DFT results

GdTiNbN₄ (space group I2₁2₁2₁) by DFT-r2SCAN -> volume of the conventional unit cell 363.4 Å³, number of formula units Z 4
A15 Nb₃Pb (space group Pm-3n) by DFT-PBE -> volume of the conventional unit cell (Z = 2) 154.1 Å³